DFT results

r2SCAN+rVV10 run on Zr2CdTe (Fm-3m, cubic) finished: share of sunlight that a flat surface absorbs = 28 %, plasmonic quality −ε1/ε2 at 633 nm = 1.13, reflectance at 633 nm = 75 %, transmittance of daylight through a film 10 nm thick = 30 %, contrast of the reflectance between polarisations at 633 nm = 0 points
r2SCAN+rVV10 run on Hg2WO4 (P2/c, monoclinic) finished: density = 9.46 g/cm³, energy above competing phases = -19 meV/atom, cohesive energy = 4.55 eV/atom
VASP (PBEsol) run on Be-doped diamond (C) with a dopant concentration of 10^19 cm⁻³, annealed at 600 °C after growth at 1100 °C and a hydrogen pressure of 10^−1 bar (remark: hydrogen from H2 or its compound with the anion, whichever gives it the lower chemical potential) finished: supersaturation = 3.49 eV
r2SCAN+rVV10 run on Cu2ZrBr6 (R-3, rhombohedral) finished: hole mass in the heaviest direction = 21.73 mₑ, holes' distance to the next band at their edge = 0.00 eV, electrons' least distance to the next band, among the states near their edge = 0.14 eV, holes' least distance to the next band, among the states near their edge = 0.00 eV, distance from the electrons' edge to the other spin's = 0.00 eV, distance from the holes' edge to the other spin's = 0.00 eV
r²SCAN run on LuRhPb (P-62m, hexagonal), no spin finished: density = 12.85 g/cm³, cohesive energy = 4.90 eV/atom, states at Fermi level = 0.558 per eV per atom
r2SCAN, of the electrons alone, at long wavelengths run on LiSrP (P63/mmc, hexagonal) finished: birefringence = 0.240, refractive index = 2.641
r²SCAN run on Rh2CuBe3 (P-3m1) finished: volume = 10.2 Å³ per atom
r2SCAN+rVV10 run on CaPb2Cl6 (P-62m, hexagonal) finished: theoretical band gap = 3.32 eV